DFT results

Within PBEsol+DMFT, the (10-10) surface of Y3CoAl3Sn2 (#189) (6.2 Å thick film) is found to have a coefficient of the T-linear term in the electronic heat capacity of 22.014 mJ/(mol K²).

TiAl7 (#225) was studied in PBEsol+DMFT, where its coefficient of the T-linear term in the electronic heat capacity equals 12.832 mJ/(mol K²).

Ti2IrPtNi2Zn2 (#115) was studied in PBEsol+DMFT, where its coefficient of the T-linear term in the electronic heat capacity equals 13.248 mJ/(mol K²).

Within PBEsol+DMFT, CoPt3Al4 (Im-3m) is found to have a coefficient of the T-linear term in the electronic heat capacity of 21.792 mJ/(mol K²).

vanadium(IV) sulfide (VS2) (#160) (-2.4% axial strain in the [1-100] direction) was studied in PBEsol+DMFT, where its coefficient of the T-linear term in the electronic heat capacity equals 10.824 mJ/(mol K²).

FeCo8 (#139) was studied in PBEsol+DMFT, where its coefficient of the T-linear term in the electronic heat capacity equals 106.65 mJ/(mol K²).

Within PBEsol+DMFT, dimanganese boride (Mn2B) (#140) is found to have a coefficient of the T-linear term in the electronic heat capacity of 7.446 mJ/(mol K²). When Mn2B (phase not stated) is measured, the Sommerfeld coefficient is 13.761 mJ/(mol K²).

MgRuZn (Amm2) was studied in PBEsol+DMFT, where its coefficient of the T-linear term in the electronic heat capacity equals 8.217 mJ/(mol K²).

Co2PtPd (Pmmm) was studied in PBEsol+DMFT, where its coefficient of the T-linear term in the electronic heat capacity equals 113.24 mJ/(mol K²).

niobium(II) sulfide (NbS) (#187) (+1.5% equibiaxial strain in (0001)) was studied in PBEsol+DMFT, where its coefficient of the T-linear term in the electronic heat capacity equals 3.876 mJ/(mol K²).

Within PBEsol+DMFT, CaNi3CuB (#191) is found to have a coefficient of the T-linear term in the electronic heat capacity of 4.728 mJ/(mol K²).

Within PBEsol+DMFT, Y3Co4As4 (#71) is found to have a coefficient of the T-linear term in the electronic heat capacity of 19.04 mJ/(mol K²).